First-principles data

V3CrB2 [Fmm2] by HSE -> volume of the unit cell 238.1 Å³, number of formula units Z 4, volume per atom 9.921 Å³
Fe2CoPdNi4 [C2/m] by EAM (force field) -> volume of the unit cell 187.7 Å³, number of atoms in the cell 16
Rb3Pa2UN6 [C2/m] by r²SCAN -> volume of the unit cell 449.0 Å³, number of formula units Z 2
TlScTe2 [R-3m] by r2SCAN+rVV10 -> volume of the unit cell (hexagonal axes, 12 atoms) 375.0 Å³, volume per atom 31.25 Å³
Au5Al [P-62m] by MACE-MPA-0 (machine-learned potential) -> volume of the unit cell (Z = 1) 105.6 Å³
LaIrCo2 [C2/m] by r²SCAN -> volume of the unit cell (8 atoms) 153.1 Å³
RbVCl3 [P63/mmc] by LDA -> volume of the unit cell (Z = 2) 222.8 Å³
hexagonal close-packed Y by GGA-PBEsol -> volume of the unit cell (2 atoms) 62.43 Å³
Pb2Sn2SSe3 [Pmm2] by MACE-MPA-0 (machine-learned potential) -> volume of the unit cell (8 atoms) 227.3 Å³
Ta2WS2Se4 [P3m1] by rev-vdW-DF2 -> volume of the unit cell (9 atoms) 191.3 Å³
Ba2BiInS5 [Cmc21] by GGA-PBEsol -> volume of the unit cell 953.3 Å³, number of atoms in the cell 36
InTe [Pnnm] by GGA-PBEsol -> volume of the unit cell 239.9 Å³, number of atoms in the cell 8
CrWF6 [R-3] by PET-OMat-S (machine-learned potential) -> volume of the unit cell (hexagonal axes, Z = 3) 369.6 Å³, volume per atom 15.40 Å³
Lu2C3N6 [R-3c] by GGA-PBEsol -> volume of the unit cell (hexagonal axes) 994.6 Å³, number of atoms in the cell 66
Ga2PAs [P3m1] by GGA-PBEsol -> volume of the unit cell 85.33 Å³, number of atoms in the cell 4
Pd2GeSi [Pmn2_1] by GGA-PBE -> volume of the unit cell 126.5 Å³, number of formula units Z 2, volume per atom 15.81 Å³